Calculated properties

Calculations on Pt2Mo (Cmmm) with EAM (force field) yield a volume of the unit cell (Z = 2) of 96.67 Å³ and a volume per atom of 16.11 Å³.
With HSE06, we obtain for Ti4SiCN (Cmc21) a volume of the unit cell (Z = 4) of 341.2 Å³.
Calculations on SnScSbS5 (P2_1/m) with r²SCAN+rVV10 yield a volume of the unit cell of 396.0 Å³ and a number of formula units Z of 2.
With Stillinger-Weber (force field), we obtain for CdSe (P4_2/mnm) a volume of the unit cell of 241.0 Å³, a number of atoms in the cell of 8 and a volume per atom of 30.13 Å³.
Calculations on AuCu2Mg3Ba3 (P-6) with PBEsol yield a volume of the unit cell (9 atoms) of 248.5 Å³.
Calculations on SrCuGa (P213) with r2SCAN yield a volume of the unit cell (12 atoms) of 283.0 Å³.
With vdW-DF2, we obtain for Nb2ZrSi2C5 (P3m1) a volume of the unit cell of 138.7 Å³, a number of formula units Z of 1 and a volume per atom of 13.87 Å³.
With HISS, we obtain for InW3 (P4/mmm) a volume of the unit cell (Z = 1) of 67.60 Å³.
With PBE, we obtain for HfPH (P6_3/mmc) a volume of the unit cell (6 atoms) of 76.26 Å³.
Calculations on AlGaIn2N4 (Cm) with PBEsol yield a volume of the unit cell of 210.3 Å³ and a number of formula units Z of 2.
Calculations on ZnAuLaAs2 (P3m1) with r2SCAN yield a volume of the unit cell of 114.1 Å³ and a number of formula units Z of 1.
With MACE-MPA-0 (machine-learned potential), we obtain for NpSb (Fm-3m) a volume of the unit cell (Z = 4) of 242.0 Å³ and a volume per atom of 30.25 Å³.